First-principles data

When rubidium hexafluoroniobate (RbNbF6) (space group R-3) is calculated with HSE06, the computed smallest direct band-gap energy Eg,dir is 7.66 eV and the computed band gap including spin-orbit coupling is 7.59 eV.
When HgZnTeS (space group R3m) is calculated with HSE06+D3, the computed smallest direct band-gap energy Eg,dir is 0.63 eV, the computed band gap including spin-orbit coupling is 0.38 eV, the density ρ is 6.78 g/cm3 and the energy relative to competing phases is 149 meV atom⁻¹.
We ran r2SCANh on BaAcGaTiO6 (space group F-43m) and found that its computed smallest direct band-gap energy Eg,dir is 4.48 eV, its computed band gap including spin-orbit coupling is 4.44 eV, its density ρ is 7.73 g/cm3 and its energy relative to competing phases is 4 meV atom⁻¹.
We ran HSE06 on Cs2NaPuAt6 (space group Fm-3m) and found that its computed smallest direct band-gap energy Eg,dir is 2.63 eV.
When Cs2AuBr (space group P4/mmm) is calculated with HSE06, the computed smallest direct band-gap energy Eg,dir is 3.20 eV, the computed band gap including spin-orbit coupling is 2.65 eV and the computed smallest direct gap including spin–orbit coupling (SOC) is 2.89 eV.
When Na4PbSi2Se6 (space group C2) is calculated with HSE06, the computed smallest direct band-gap energy Eg,dir is 2.81 eV, the computed band gap including spin-orbit coupling is 2.28 eV and the computed smallest direct gap including spin–orbit coupling (SOC) is 2.56 eV.
We ran HSE06 on KNaIn2Br8 (space group I-4m2) and found that its computed smallest direct band-gap energy Eg,dir is 4.01 eV, its computed band gap including spin-orbit coupling is 3.89 eV and its computed smallest direct gap including spin–orbit coupling (SOC) is 3.89 eV.
When Sr2CeHfO6 (space group P21/c) is calculated with HSE06, the computed smallest direct band-gap energy Eg,dir is 4.32 eV, the computed band gap including spin-orbit coupling is 4.23 eV and the computed smallest direct gap including spin–orbit coupling (SOC) is 4.24 eV.
We ran HSE06 on AgSbSe (space group Pnma) and found that its computed smallest direct band-gap energy Eg,dir is 0.63 eV.
When Sr2SiO3Cl2 (space group I4/m) is calculated with r²SCAN, the computed smallest direct band-gap energy Eg,dir is 5.90 eV.
We ran HSE06 on Na3Th2PuN6 (space group C2/m) and found that its computed smallest direct band-gap energy Eg,dir is 1.82 eV.
We ran HSE06 on SiBr2F10 (space group P21/c) and found that its computed smallest direct band-gap energy Eg,dir is 5.11 eV and its computed band gap including spin-orbit coupling is 5.01 eV.
When BaCaMgSb2 (space group Cmc21) is calculated with HSE06, the computed smallest direct band-gap energy Eg,dir is 1.05 eV, the computed band gap including spin-orbit coupling is 0.64 eV and the computed smallest direct gap including spin–orbit coupling (SOC) is 0.96 eV.
When CaYAlSiO6 (space group Pc) is calculated with HSE06, the computed smallest direct band-gap energy Eg,dir is 7.12 eV and the computed band gap including spin-orbit coupling is 7.06 eV.
We ran HSE06 on Tl2Pb2USe6 (space group C2/m) and found that its computed smallest direct band-gap energy Eg,dir is 1.90 eV, its computed band gap including spin-orbit coupling is 1.50 eV and its computed smallest direct gap including spin–orbit coupling (SOC) is 1.62 eV.
We ran HSE06 on GdW2O6N (space group Pa-3) and found that its computed smallest direct band-gap energy Eg,dir is 4.69 eV.
When CaLa4Si3O13 (space group P63) is calculated with HSE06, the computed smallest direct band-gap energy Eg,dir is 6.49 eV.
We ran r2SCAN+rVV10 on Ag2CdSiSe2S2 (space group C2) and found that its computed smallest direct band-gap energy Eg,dir is 1.26 eV.
We ran r2SCAN+rVV10 on Ga2SiSe (space group I-42d) and found that its computed smallest direct band-gap energy Eg,dir is 1.54 eV.
When La2P4O13 (space group C2221) is calculated with r²SCAN, the computed smallest direct band-gap energy Eg,dir is 5.74 eV.
When K2TcOCl5 (space group Pnma) is calculated with HSE06, the computed smallest direct band-gap energy Eg,dir is 2.29 eV and the computed band gap including spin-orbit coupling is 2.29 eV.
We ran HSE06 on Cs2MnGeBr6 (space group Fm-3m) and found that its computed smallest direct band-gap energy Eg,dir is 2.86 eV.
When 3C-SiC (space group F-43m) is calculated with PBE+D3, the computed smallest direct band-gap energy Eg,dir is 4.55 eV. As measured, it has a smallest direct gap of 6.0 eV (3C, 298 K).
When CrVO4-type vanadium(III) phosphate (space group Cmcm) is calculated with GW (G₀W₀@r2SCAN), the computed smallest direct band-gap energy Eg,dir is 2.76 eV, the computed band gap including spin-orbit coupling is 2.76 eV, the Z_VBM is 0.69 and the quasiparticle weight at the conduction band minimum is 0.70.
When kröhnkite-type Na2Fe(SO4)2·2H2O is calculated with r2SCAN+U, the computed smallest direct band-gap energy Eg,dir is 3.61 eV.
When Cs3U2NpS9 (space group P-3m1) is calculated with HSE06, the computed smallest direct band-gap energy Eg,dir is 1.15 eV.
We ran HSE06 on CsK2CdCl5 (space group Immm) and found that its computed smallest direct band-gap energy Eg,dir is 5.12 eV and its computed band gap including spin-orbit coupling is 5.10 eV.
We ran HSE06 on BaAgScSe3 (space group Pnma) and found that its computed smallest direct band-gap energy Eg,dir is 1.57 eV and its computed band gap including spin-orbit coupling is 1.54 eV.
We ran HSE06 on C14H13BN6ORuS (space group P-1) and found that its computed smallest direct band-gap energy Eg,dir is 3.66 eV and its computed band gap including spin-orbit coupling is 3.63 eV.
When NH4OCN (space group P4/nmm) is calculated with HSE06, the computed smallest direct band-gap energy Eg,dir is 6.40 eV and the computed band gap including spin-orbit coupling is 6.25 eV.
When Tl2Sc2PaSe6 (space group C2/m) is calculated with HSE06, the computed smallest direct band-gap energy Eg,dir is 1.95 eV.
We ran HSE06 on CdF4 (space group C2/m) and found that its computed smallest direct band-gap energy Eg,dir is 5.26 eV and its computed band gap including spin-orbit coupling is 5.17 eV.